First-principles data

R-3c gallium oxide (01-12) covered by C2/m tantalum diantimonide (20-1) by r2SCAN+rVV10 (remark: this method failed a lab check: work of separation) -> work of separation W_sep 0.89 J/m2
Fm-3m lithium oxide (111) covered by Pm-3m Pd₃Sn(111) by r2SCAN+rVV10 (remark: this method failed a lab check: work of separation) -> work of separation W_sep 0.63 J/m2